Computed values

r2SCAN gives tetragonal NbRu (space group P4/mmm) a density ρ of 10.21 g/cm³, an E_coh of 6.59 eV/atom and a D(EF) of 1.12 per eV per atom.